Task: estimate the Ziman's formula (on r2SCAN's electron-phonon coupling, with PBEsol's spin-orbit correction) result for Pd3Pb2P [Cmc21, no. 36].
Answer: temperature coefficient of the phonon-limited resistivity at 300 K (r2SCAN, with any spin-orbit correction) 0.351 % per K

Q: What does Ziman's formula (on r2SCAN's electron-phonon coupling, with PBEsol's spin-orbit correction) give for RuPtAl2 [P4/mmm] (spin-orbit: if heavy)?
A: The temperature coefficient of the phonon-limited resistivity at 300 K (r2SCAN, with any spin-orbit correction) is 0.389 % per K.